DFT results

orthorhombic Li12Sc4SO11 [Amm2] | r²SCAN+rVV10 | volume of the conventional unit cell (56 atoms) 649.8 Å³
orthorhombic LGSe | r2SCAN meta-GGA | conventional cell volume 374.6 Å³ | number of atoms in the cell 16 | volume per atom 23.41 Å³
cubic NaEuW2O6 [Fm-3m] | r2SCAN meta-GGA | volume of the unit cell 484.8 Å³ | number of atoms in the cell 40
orthorhombic LuReB4 [Cmmm] | r2SCAN meta-GGA | unit cell volume 240.2 Å³ | number of atoms in the cell 24
Ti3S4 [P63/m] | GGA-PBEsol | conventional cell volume (14 atoms) 254.8 Å³
rhombohedral RuCoNiPdSi8 [R3m] | r²SCAN+rVV10 | volume of the unit cell (hexagonal axes, 36 atoms) 500.0 Å³ | volume per atom 13.89 Å³
GaTaO4 [F-43m] | MACE-MPA-0+D3(BJ) (machine-learned potential) | cell volume V 612.7 Å³ | number of formula units Z 4 | volume per atom 25.53 Å³
cubic RuNiCoGa [F-43m] | r2SCAN meta-GGA | unit cell volume 195.4 Å³ | number of atoms in the cell 16
Cu2ZnTiS2Se2 [Aem2] | PET-OMat-S (machine-learned potential) | cell volume V (Z = 4) 668.9 Å³ | volume per atom 20.90 Å³
orthorhombic SiBr3At [Pmn21] | HSE06+D3 | unit cell volume 418.9 Å³ | number of formula units Z 2
rhombohedral WTi3S4Se4 [R3m] | SevenNet-l3i5 (machine-learned potential) | unit cell volume (hexagonal axes, Z = 3) 755.5 Å³ | volume per atom 20.99 Å³
CdHg3Zn4Te8 [P3m1] | GGA-PBEsol | unit-cell volume 497.5 Å³ | number of formula units Z 1